## Mg3SbAs [P3m1]
r2SCAN+rVV10 results
unit-cell volume (5 atoms): 117.3 Å³

## Ba2HgPb [Fm-3m]
r2SCAN+rVV10 results
unit-cell volume: 594.7 Å³
number of formula units Z: 4

## tetragonal SrCo2Ge2 [I4/mmm, No. 139]
SevenNet-0 (machine-learned potential) results
unit-cell volume (Z = 2): 180.1 Å³

## rhombohedral NaCaMgInBr6 [R3, No. 146]
r2SCAN+SOC results
unit-cell volume (hexagonal axes): 926.1 Å³
number of formula units Z: 3
volume per atom: 30.87 Å³

## trigonal In4Ga2PAs5 [P3m1, No. 156]
LDA results
unit-cell volume: 304.6 Å³
number of atoms in the cell: 12

## Hf3NiC [Cmcm]
HSE06 results
unit-cell volume (20 atoms): 322.7 Å³
volume per atom: 16.13 Å³

## rhombohedral BaNi2Ge [R-3m, No. 166]
r2SCAN+rVV10 results
unit-cell volume (hexagonal axes): 241.8 Å³
number of atoms in the cell: 12

## hexagonal BaW6Te6 [P-6, No. 174]
r2SCAN+rVV10 results
unit-cell volume (13 atoms): 357.9 Å³
volume per atom: 27.53 Å³

## LaPdGe2Sn [I4mm]
PET-OMat-S (machine-learned potential) results
unit-cell volume (10 atoms): 225.2 Å³
volume per atom: 22.52 Å³

## trigonal Lu3H3Te2Se [P3m1, No. 156]
vdW-DF-cx results
unit-cell volume: 152.8 Å³
number of formula units Z: 1

## monoclinic KTl5Cl6 [C2/m, No. 12]
r2SCAN+rVV10 results
unit-cell volume (24 atoms): 764.6 Å³
volume per atom: 31.86 Å³

## tetragonal Ti2TaZn [P4/mmm, No. 123]
r2SCAN results
unit-cell volume: 66.07 Å³
number of formula units Z: 1